Q: What does r2SCAN+rVV10 give for GeSbSe2Y4 in P2/m?
A: The orbital-resolved DOS at E_F for Y 4d (eV⁻¹ per Y atom) is 0.36, the orbital-resolved DOS at E_F for Ge 4s (eV⁻¹ per Ge atom) is 0.002, the orbital-resolved DOS at E_F for Ge 4p (eV⁻¹ per Ge atom) is 0.090, the orbital-resolved DOS at E_F for Sb 5s (eV⁻¹ per Sb atom) is 0.002, the orbital-resolved DOS at E_F for Sb 5p (eV⁻¹ per Sb atom) is 0.077 and the orbital-resolved DOS at E_F for Se 4p (eV⁻¹ per Se atom) is 0.048.

Q: What does r2SCAN give for Li4Dy3TmS8 in R-3m?
A: The electron DOS effective mass is 0.84 m_0, the effective density of states in the conduction band at room temperature is 1.9e+19 per cm³, the gap to the next-higher conduction band is 0.02 eV, the effective mass (holes) is 0.96 m_0, the density of states effective mass of holes is 2.8 m_0 and the effective density of states at the valence band edge at room temperature is 1.2e+20 per cm³.

Q: What does r2SCAN give for GeS3Si2Y6 in C2/m?
A: The Re ε_r at 633 nm wavelength is 4.0 and the imaginary part of the relative permittivity at 633 nm is 9.6.

Task: estimate the r2SCAN+rVV10 result for Cu3ScTe4 in P-43m.
Answer: mean atomic volume 25.3 Å³ per atom

Task: estimate the r2SCAN result for HRbS in P2_1/m (+0.75% (010) biaxial strain).
Answer: lowest zone-center optical phonon frequency (negative if imaginary) 35.99 cm-1, average ε_∞ 2.635 and polarization-averaged long-wavelength refractive index 1.623

Task: estimate the HSE06 + SOC result for holes in GeSn3Te4 in R3m.
Answer: S (300 K, doping 1e+18 cm⁻³) 259 μV/K, S (300 K, doping 1e+19 cm⁻³) 104 μV/K and S (300 K, doping 1e+20 cm⁻³) 92 μV/K

Task: estimate the r2SCAN result for double perovskite Bi2MnNiO6 in P2_1/c.
Answer: mean atomic volume 11.5 Å³ per atom

Task: estimate the r2SCAN+rVV10 result for FeVSe4 in Cm.
Answer: Drude plasma frequency 1.37 eV, root-mean-square Fermi velocity 2.27 ×10⁵ m/s, ρ_0 × λ 66.4 ×10⁻¹⁶ Ω m², minimum plasma frequency 1.08 eV, Drude plasma energy (maximum over directions) 1.73 eV and resistivity–mean free path product along the best axis 42.9 ×10⁻¹⁶ Ω m²

Q: What does r2SCAN+U give for CrO6RbRe in C2?
A: The formation energy from the elements is -1.95 eV per atom.

Q: What does HSE06 give for B6Gd in Pm-3m?
A: The formation energy from the elements is -0.45 eV per atom.

Task: estimate the r2SCAN result for Ba4OPt in Cmcm.
Answer: Ba 5p orbital occupancy per atom 5.9, occupied Ba 5p band centre relative to E_F -14.15 eV, Pt 5d orbital occupancy per atom 9.6, occupied Pt 5d band centre relative to E_F -2.66 eV, O 2p orbital occupancy per atom 5.3 and occupied O 2p band centre relative to E_F -3.67 eV

Task: estimate the r2SCAN result for GaMnY in Pnma.
Answer: calculated band-gap energy 0.00 eV

Q: What does LAK give for AuK2 in P6/mmm (in the K2Cu lattice)?
A: The N(E) within ~0.2 eV of E_F is 0.369 states/eV per atom and the mean carrier speed at the Fermi energy is 6.446 10⁵ m/s.

Task: estimate the r2SCAN+rVV10 shifted to the HSE06 gap result for Br6Li2PuRb in R3.
Answer: zero-frequency electronic refractive index 1.74, electronic part of the relative permittivity (ε_el) 3.03, refractive index at 589 nm 1.77, Δn(λ → ∞) 0.011, birefringence at a wavelength of 589 nm 0.011 and ν_d 42

Q: What does HSE06 give for an Au atom occupying an Al site in amorphous aluminum-oxygen (40 at.% Al and 60 at.% O) (remark: this method failed its lab check; a learned potential made the glass; the carrier often lies away from the defect)?
A: The standard deviation of the (+1/0) charge transition level above the VBM across sites is 0.29 eV.

Q: What does r2SCAN give for LaNi2Sn in Pmma?
A: The Drude plasma frequency is 3.56 eV, the root-mean-square Fermi velocity is 3.54 ×10⁵ m/s, the ρ_0 × λ is 14.7 ×10⁻¹⁶ Ω m², the minimum plasma frequency is 3.06 eV, the Drude plasma energy (maximum over directions) is 4.17 eV and the resistivity–mean free path product along the best axis is 10.6 ×10⁻¹⁶ Ω m².